First-principles data

Task: estimate the r²SCAN+rVV10 result for I4/mmm Ba2ZrO4(110) on Pmc21 AlGaN2(100) [wurtzite (11-20)].
Answer: work of interfacial separation 1.95 J m-2, shortest interatomic distance across the interface 1.77 Å and potential step due to the interface dipole -1.30 eV

Q: What does r²SCAN+rVV10 give for Pm-3m ErMg(110) on Cmcm TiSi2(021)?
A: The work of interfacial separation is 2.85 J m-2, the shortest interatomic distance across the interface is 2.55 Å and the interfacial contact potential is -1.14 eV.

Q: What does r²SCAN+rVV10 give for a film of Sb2S3 (100) on CuGaSe2 (110)?
A: The work of interfacial separation is 0.282 J m-2, the shortest interatomic distance across the interface is 2.29 Å and the potential step due to the interface dipole is -0.720 eV.

Q: What does r²SCAN+rVV10 give for a film of MgO (100) on ZrGeO4 (001)?
A: The work of interfacial separation is 0.981 J m-2, the shortest interatomic distance across the interface is 1.91 Å and the potential step due to the interface dipole is -1.59 eV.

Q: What does r²SCAN+rVV10 give for R-3m TlErS2(0001) on R-3m KErS2(0001)?
A: The work of interfacial separation is 1.05 J m-2, the shortest interatomic distance across the interface is 3.18 Å and the potential step due to the interface dipole is 3.11 eV.

Q: What does r²SCAN+rVV10 give for Au(111) on Si-ended V3Si(111) (A15 structure)?
A: The work of separation (WoS) is 3.01 J m-2, the adhesion work (no more than twice the surface energy of the metal) is 2.45 J m-2, the Young's contact angle is 0 deg and the interlayer distance at the interface is 1.71 Å.

Q: What does r²SCAN+rVV10 give for a film of LuNbO4 (010) on GeAsSe (001)?
A: The work of interfacial separation is 0.43 J m-2, the shortest interatomic distance across the interface is 3.03 Å and the potential step due to the interface dipole is 0.53 eV.

Task: estimate the r²SCAN+rVV10 result for a film of Ti2AlN (0001) on Ba4As2O (101) (remark: this method failed a lab check: work of separation).
Answer: work of interfacial separation 1.69 J m-2

Q: What does r²SCAN+rVV10 give for the Re (0001)–rock salt-structured MgO (001) interface (remark: this method failed a lab check: a work of adhesion's change between two substrates)?
A: The work of separation (WoS) is 0.87 J m-2, the adhesion work (no more than twice the surface energy of the metal) is 0.87 J m-2 and the Young's contact angle is 137 deg.

Q: What does r²SCAN+rVV10 give for P6/mmm LaCu2(10-11) on P-421c Pd4Se(100)?
A: The work of interfacial separation is 3.65 J m-2, the shortest interatomic distance across the interface is 2.44 Å and the interfacial contact potential is -1.69 eV.

Task: estimate the r²SCAN+rVV10 result for a film of La2SiO5 (100) on TaON (100).
Answer: work of interfacial separation 1.11 J m-2, shortest interatomic distance across the interface 1.99 Å and potential step due to the interface dipole -1.66 eV

Task: estimate the r²SCAN+rVV10 result for P63/mmc InGaO3(10-12) on Fm-3m PbTe(100).
Answer: work of interfacial separation 0.660 J m-2, shortest interatomic distance across the interface 2.35 Å and potential step due to the interface dipole 0.774 eV

Task: estimate the r²SCAN+rVV10 result for a film of tetragonal MoO2 (001) on Cu (100).
Answer: work of interfacial separation 1.79 J m-2, shortest interatomic distance across the interface 1.97 Å and interfacial contact potential -0.05 eV

Q: What does r²SCAN+rVV10 give for a film of Ta2C (01-11) on PbS (100) (remark: this method failed a lab check: work of separation)?
A: The work of interfacial separation is 2.01 J m-2.

Q: What does r²SCAN+rVV10 give for a film of NbAs (101) on SrP (10-10) (remark: this method failed a lab check: work of separation)?
A: The work of interfacial separation is 1.69 J m-2.

Task: estimate the r²SCAN+rVV10 result for Fm-3m Ag(100) on P63/mmc CuAlO2(10-10) (remark: this method failed a lab check: work of separation).
Answer: work of interfacial separation 0.785 J m-2

Q: What does r²SCAN+rVV10 give for R-3m RbSmS2(10-11) on I-42d CuInS2(110)?
A: The work of interfacial separation is 0.490 J m-2, the shortest interatomic distance across the interface is 2.46 Å and the potential step due to the interface dipole is -1.55 eV.

Task: estimate the r²SCAN+rVV10 result for a film of Pd (100) on MgAu (110), lattice match 3.
Answer: work of interfacial separation 3.51 J m-2, shortest interatomic distance across the interface 2.59 Å and interfacial contact potential 1.01 eV

Task: estimate the r²SCAN+rVV10 result for a film of RuAl (111) on NbTe2 (20-1).
Answer: work of interfacial separation 2.05 J m-2, shortest interatomic distance across the interface 2.52 Å and interfacial contact potential -0.45 eV

Task: estimate the r²SCAN+rVV10 result for Cmcm Sr3Sn2O7(100) on Fm-3m AgBr(100).
Answer: work of interfacial separation 0.94 J m-2, shortest interatomic distance across the interface 2.36 Å and potential step due to the interface dipole -2.42 eV

Q: What does r²SCAN+rVV10 give for Fd-3m La2Zr2O7(110) on F-43m YNiSb(110)?
A: The work of interfacial separation is 0.936 J m-2, the shortest interatomic distance across the interface is 1.99 Å and the potential step due to the interface dipole is -1.04 eV.

Task: estimate the r²SCAN+rVV10 result for a film of NbIr3 (100) on InN (10-10) (remark: this method failed a lab check: work of separation).
Answer: work of interfacial separation 3.21 J m-2

Task: estimate the r²SCAN+rVV10 result for a film of Cr2O3 (10-11) on HfGeO4 (001).
Answer: work of interfacial separation 1.87 J m-2, shortest interatomic distance across the interface 1.92 Å and potential step due to the interface dipole -0.01 eV

Task: estimate the r²SCAN+rVV10 result for I4/m Ti4O5(001) on Fm-3m TiC(100).
Answer: work of interfacial separation 3.77 J m-2, shortest interatomic distance across the interface 2.01 Å and interfacial contact potential -2.42 eV

Task: estimate the r²SCAN+rVV10 result for a film of Ga (111) on rhombohedral InSe (0001) (remark: this method failed a lab check: work of separation).
Answer: work of interfacial separation 0.34 J m-2

Q: What does r²SCAN+rVV10 give for a film of Sr2Nb2O7 (010) on InGaAs2 (100) [zincblende (110)]?
A: The work of interfacial separation is 0.801 J m-2, the shortest interatomic distance across the interface is 2.32 Å and the potential step due to the interface dipole is -1.44 eV.

Task: estimate the r²SCAN+rVV10 result for a film of hexagonal GaN (0001)A on MgCl2 (0001), lattice match 2.
Answer: work of interfacial separation 0.162 J m-2, shortest interatomic distance across the interface 2.09 Å and potential step due to the interface dipole -0.904 eV

Q: What does r²SCAN+rVV10 give for a film of InP (110) on PbZrO3 (100), lattice match 2?
A: The work of interfacial separation is 0.677 J m-2, the shortest interatomic distance across the interface is 2.20 Å and the potential step due to the interface dipole is 0.642 eV.

Task: estimate the r²SCAN+rVV10 result for a film of Mg (10-10) on Nb4O5 (101).
Answer: work of interfacial separation 1.69 J m-2, shortest interatomic distance across the interface 1.95 Å and interfacial contact potential 0.465 eV

Task: estimate the r²SCAN+rVV10 result for P63/mmc PtSb(10-11) on P42/mnm MgF2(110) (remark: this method failed a lab check: work of separation).
Answer: work of interfacial separation 0.53 J m-2

Task: estimate the r²SCAN+rVV10 result for Pnma YScO3(001) on F-43m InSb(110).
Answer: work of interfacial separation 0.642 J m-2, shortest interatomic distance across the interface 2.19 Å and potential step due to the interface dipole -0.841 eV

Task: estimate the r²SCAN+rVV10 result for R-3c AlF3(10-14) on P-4m2 InGaAs2(112) [zincblende (110)].
Answer: work of interfacial separation 0.68 J m-2, shortest interatomic distance across the interface 2.03 Å and potential step due to the interface dipole 1.59 eV